Crystal, Symmetry, Theory, Remark, Result
Al4Ta2Zr, I4/mmm, r²SCAN, -, cell volume V 243.8 Å³; number of atoms in the cell 14
Sr2Ba2SO3, I4/mmm, r²SCAN, -, unit cell volume 364.7 Å³; number of atoms in the cell 16
VNbCaO6, Cm, GGA-PBEsol, -, conventional cell volume (18 atoms) 231.2 Å³; volume per atom 12.84 Å³
CdMnSi2O6, C2, r²SCAN+U, -, volume of the unit cell (40 atoms) 480.8 Å³
GdBiHfO2, Cmcm, r²SCAN, -, conventional cell volume (20 atoms) 360.2 Å³
hcp zinc, P63/mmc, GGA-PBE, -, unit cell volume (2 atoms) 30.33 Å³
Sn3Au2Pd3, R-3m, r²SCAN, -, cell volume (hexagonal axes) 451.7 Å³; number of formula units Z 3; volume per atom 18.82 Å³
In2NP, P-4m2, GGA-PBEsol, -, unit cell volume 80.07 Å³; number of atoms in the cell 4
ordered Si0.125Ge0.875, P-43m, GGA-PBE, -, cell volume V (8 atoms) 188.0 Å³; volume per atom 23.49 Å³
ZrBa6Se6S2, I4/mmm, PET-OMAD-S+D3(BJ) (machine-learned potential), -, unit cell volume 1006 Å³; number of formula units Z 2
RuTiTa2O8, P2/m, GGA-PBE, -, cell volume V 137.9 Å³; number of formula units Z 1
Al5Pt4Ni, P4/mmm, r²SCAN, -, conventional cell volume 138.9 Å³; number of formula units Z 1
CuAu-ordered silver indium sulfide, -, GGA-PBE, doubtful: it relaxed to a cell whose proportions differ from the given one's by over 8%, cell volume V 100.7 Å³; number of formula units Z 1; volume per atom 25.17 Å³
IrCd16Hg7Se16S8, P1, r²SCAN+rVV10, -, conventional cell volume (48 atoms) 1304 Å³
Mn2IBrCl2, R3m, r²SCAN+U+rVV10, -, "unit-cell volume (hexagonal axes, 18 atoms) 477.9 Å³; volume per atom 26.55 Å³"
LaTe5, P4/nmm, r²SCAN+rVV10, -, unit-cell volume 394.1 Å³; number of formula units Z 2
PdCoFe2, C2/m, GGA-PBEsol, -, unit cell volume 96.67 Å³; number of formula units Z 2
Ga3In2P5, R3m, GGA-PBEsol, -, volume of the unit cell (hexagonal axes) 665.1 Å³; number of formula units Z 3; volume per atom 22.17 Å³
Hg3S2Te, P3m1, r²SCAN, -, volume of the conventional unit cell (6 atoms) 174.2 Å³
In3AlSbP3, Pmm2, GGA-PBE, -, unit-cell volume (8 atoms) 217.4 Å³
Pd7Au, Fm-3m, PET-MAD-S 1.6 (machine-learned potential), -, cell volume (Z = 4) 489.4 Å³; volume per atom 15.29 Å³
NbLa3S5, R-3, r²SCAN+rVV10, -, unit cell volume (hexagonal axes) 4183 Å³; number of formula units Z 18; volume per atom 25.82 Å³
V3B3C, Cmcm, r²SCAN, -, cell volume 237.6 Å³; number of formula units Z 4
hexagonal lithium peroxide, -, r²SCAN, -, unit cell volume (Z = 2) 63.68 Å³; volume per atom 7.960 Å³